First-principles data

Q: What does HSE06 give for FeGa2F9 [P-3m1]?
A: The theoretical energy gap is 5.36 eV.